DFT results

NbCo2As3 in P2_1/c | r²SCAN+rVV10 | conventional cell volume: 366.0 Å³ | number of atoms in the cell: 24
La4AgGaO in Cmcm | r²SCAN | conventional cell volume (Z = 4): 773.1 Å³
Ti2NbSb in P4/mmm | PBEsol | conventional cell volume: 70.26 Å³ | number of atoms in the cell: 4 | volume per atom: 17.56 Å³
Ba5Se4Te in Immm | r²SCAN | conventional cell volume (20 atoms): 763.4 Å³
Y3Mg3PtAu2 in P-62m | r²SCAN | conventional cell volume (Z = 1): 200.0 Å³
W3MoS8 in P-6m2 | GFN1-xTB (tight binding) | conventional cell volume: 205.7 Å³ | number of formula units Z: 1 | volume per atom: 17.14 Å³
Hg3ZnTe4 in Pc | r²SCAN | conventional cell volume: 539.1 Å³ | number of atoms in the cell: 16
HfNi4S4 in I-42m | PBEsol | conventional cell volume (18 atoms): 288.6 Å³ | volume per atom: 16.04 Å³